Simulation summary

* TiSb2 (space group No. 140): r2SCAN cell volume (Z = 4) 261.6 Å³
* CoN (space group F-43m): PET-OMAD-S (machine-learned potential) unit cell volume 73.75 Å³, number of atoms in the cell 8, volume per atom 9.219 Å³
* Y2Pt3Zn (space group No. 166): PBEsol conventional cell volume (hexagonal axes) 323.7 Å³, number of atoms in the cell 18
* AgMgBi (space group No. 12): PBEsol conventional cell volume 285.5 Å³, number of atoms in the cell 12, volume per atom 23.79 Å³
* PtTa2S6 (space group No. 12): r2SCAN unit cell volume 393.7 Å³, number of formula units Z 2, volume per atom 21.87 Å³
* Pt4Hg (space group No. 166): HSE06 unit-cell volume (hexagonal axes) 240.3 Å³, number of formula units Z 3
* B1 VC: PET-OMAD-S (machine-learned potential) conventional cell volume (Z = 4) 69.76 Å³
* NiSn2 (space group No. 225): PBEsol cell volume V (Z = 4) 237.9 Å³
* cubic ZnSe: PBE conventional cell volume (Z = 4) 188.5 Å³, volume per atom 23.56 Å³
* MoO3 (space group No. 173): r²SCAN+U unit cell volume (Z = 6) 359.3 Å³
* In (space group I4/mmm): PBEsol unit cell volume (2 atoms) 50.98 Å³
* NbVW2 (space group No. 123): optPBE-vdW conventional cell volume (Z = 1) 63.69 Å³
* NbRh (space group No. 194): MACE-MPA-0 (machine-learned potential) unit cell volume 72.75 Å³, number of atoms in the cell 4
* AlB2-type TiB2 (space group P6/mmm): CHGNet 0.3.0 (machine-learned potential) cell volume V (3 atoms) 25.67 Å³, volume per atom 8.555 Å³
* tetragonal ZrO2: rigid-ion Morse (force field) (remark: doubtful) cell volume V (Z = 2) 66.04 Å³
* TlLuSe2 (space group R-3m): rev-vdW-DF2 unit-cell volume (hexagonal axes) 332.5 Å³, number of atoms in the cell 12